Formula & Symmetry & Functional & Imaginary part of the dielectric constant due to interband transitions at 0.5 eV & Imaginary part of the dielectric constant due to interband transitions at 0.75 eV & Imaginary part of the dielectric constant due to interband transitions at 1 eV & Imaginary part of the dielectric constant due to interband transitions at 1.25 eV & Imaginary part of the dielectric constant due to interband transitions at 1.5 eV & Imaginary part of the dielectric constant due to interband transitions at 2 eV \\
\hline
orthorhombic Hf$_{2}$Cu$_{2}$Sn & Cmmm & DFT (r2SCAN) & 45 & 30 & 31 & 25 & 18 & 23 \\